At the r2SCAN level, Na2ZrSe3 (sodium zirconium selenide) (No. 12) shows an E above hull of 0.0 meV atom⁻¹, a cohesive energy of 4.12 eV per atom and a mass density of 4.32 g/cc.
At the r²SCAN+rVV10 shifted to the HSE06 gap level, Tl3Tb2DySe6 (thallium terbium dysprosium selenide) (No. 12) shows a refractive index for 589 nm light polarised parallel to the b-axis of 2.96, an index of refraction for a-polarized light (589 nm) of 2.96 and an index of refraction at 589 nm for light polarized perpendicular to the ab-plane of 3.07.
At the r2SCAN level, KLi6BiO6 (potassium lithium bismuth oxide) (No. 166) shows a conduction-band effective mass of 0.57 m_e.
According to r²SCAN with HSE06 band edges, Se on Si's site in Mg2SiSe4 (Pnma) (in the growth that favours it most) has a charge-state -4 formation energy (EF at the VB maximum) of 11.47 eV.
At the MACE-MPA-0 (machine-learned potential) level, intermetallic TiMo2 (No. 227) shows a volume per atom of 16.7 Å3/atom.
At the r2SCAN level, CsInF4 (Pbcm) shows a heat of formation of -2.94 eV per atom.
According to r²SCAN with spin–orbit coupling, β-stannous fluoride (No. 19) has a valence-band spin-splitting energy of 0.00 meV and a conduction-band spin splitting Δc of 0.00 meV.
According to HSE06, MgBeGe2P4 (No. 82) (remark: without LO-TO splitting) has a top zone-centre optical mode of 534 cm⁻¹.
At the r²SCAN+U level, Cr2F7 (Imma) shows an E above hull of 26 meV atom⁻¹ and a mass density of 3.27 g/cc.
At the r²SCAN with spin–orbit coupling level, CaH3SBr3 (No. 8) shows a valence-band spin-splitting energy of 5 meV, a coefficient α of the SOC-induced valence-band spin splitting of 0.12 eV Å and a conduction-band spin splitting Δc of 0.00 meV.
At the r²SCAN+rVV10 level, Ba2GeS4 (No. 62) shows a 11 component of the elastic stiffness tensor in Voigt notation of 82.3 GPa, a 12 component of the elastic stiffness tensor in Voigt notation of 27.9 GPa, a 13 component of the elastic stiffness tensor in Voigt notation of 30.4 GPa, a 22 component of the elastic stiffness tensor in Voigt notation of 80.2 GPa, a 23 component of the elastic stiffness tensor in Voigt notation of 18.2 GPa and a 33 component of the elastic stiffness tensor in Voigt notation of 47.3 GPa.
At the r2SCAN level, LaVON (No. 129) shows a 11 component of the elastic stiffness tensor in Voigt notation of 237 GPa, a 12 component of the elastic stiffness tensor in Voigt notation of 115 GPa, a 13 component of the elastic stiffness tensor in Voigt notation of 76.9 GPa, a 33 component of the elastic stiffness tensor in Voigt notation of 187 GPa, a 44 component of the elastic stiffness tensor in Voigt notation of 16.9 GPa and a 66 component of the elastic stiffness tensor in Voigt notation of 94.2 GPa.
According to rev-vdW-DF2, intermetallic NiIrPt4Al8 (No. 10) has a density of states within about 0.4 eV of the Fermi energy of 0.261 states/eV per atom.
According to r2SCAN, recoil-free γ-ray resonance absorption by iridium-193 in Hf2ZrIrAu2Ga3 (No. 38) has an iridium isomer shift referenced to metallic iridium of 0.99 mm/s.
At the a dielectric-dependent hybrid with spin–orbit coupling level, the AgTaO3/PbTiO3 heterojunction, coherently strained to (001)-oriented SrTiO3 (remark: this method failed a lab check: barrier for electrons) shows a conduction band offset of PbTiO3 with respect to AgTaO3 of -0.308 eV.
At the r2SCAN level, AgHg2BS4 (No. 31) shows a number of electrons in occupied 4d states per Ag atom of 9.9, an occupied Ag 4d band center relative to the valence band maximum of -2.91 eV, a number of electrons in occupied 5d states per Hg atom of 9.9, an occupied Hg 5d band center relative to the valence band maximum of -6.58 eV, a number of electrons in occupied 2p states per B atom of 2.3 and a number of electrons in occupied 3p states per S atom of 4.7.